tetragonal calcium tetraboride [P4/mbm, No. 127] by DFT (r2SCAN) => conventional cell volume 208.8 Å³, number of atoms in the cell 20
L12 TiIr3 [Pm-3m] by DFT (r2SCAN) => conventional cell volume 57.11 Å³, number of formula units Z 1
orthorhombic Ti4CoGa3 [Pmm2, No. 25] by PET-OMat-S (machine-learned potential) => conventional cell volume 124.4 Å³, number of atoms in the cell 8
YAu2 [I4/mmm] by DFT-PBE => conventional cell volume 127.6 Å³, number of atoms in the cell 6
cubic NiIn4 [Im-3m, No. 229] by PET-OMat-S (machine-learned potential) => conventional cell volume (Z = 2) 237.1 Å³, volume per atom 23.71 Å³
triclinic ScTi3S6 [P1, No. 1] by DFT-PBE => conventional cell volume (20 atoms) 371.8 Å³
hexagonal Ti6BP2 [P-62m, No. 189] by OFR2 => conventional cell volume 124.6 Å³, number of formula units Z 1, volume per atom 13.84 Å³
FeMn4CoPt4 [Amm2] by DFT-PBEsol => conventional cell volume 264.7 Å³, number of formula units Z 2
monoclinic Zr4PSe5 [C2/m, No. 12] by GFN1-xTB (tight binding) => conventional cell volume (Z = 2) 474.5 Å³
trigonal H2Mn2O3 [P-3m1, No. 164] by DFT (LDA) (remark: not the ground state) => conventional cell volume (7 atoms) 58.17 Å³, volume per atom 8.309 Å³
Li3RhO4 [Cmmm] by DFT-PBEsol (remark: not the ground state) => conventional cell volume 139.4 Å³, number of atoms in the cell 16
tetragonal Pb3SnTi2O9 [P4/mmm, No. 123] by DFT-PBE => conventional cell volume (15 atoms) 196.4 Å³, volume per atom 13.10 Å³
triclinic ordered NbAs0.875P0.125 [P1, No. 1] by PET-OMAD-S (machine-learned potential) => conventional cell volume (16 atoms) 272.0 Å³
rhombohedral TiZrO4 [R-3m, No. 166] by CHGNet 0.3.0 (machine-learned potential) => conventional cell volume (hexagonal axes) 187.7 Å³, number of formula units Z 3
rhombohedral K3PbIrO6 [R-3c, No. 167] by DFT (r2SCAN) => conventional cell volume (hexagonal axes, Z = 6) 1077 Å³
hexagonal vanadium dioxide [P6122, No. 178] by r2SCAN+U => conventional cell volume (18 atoms) 436.5 Å³, volume per atom 24.25 Å³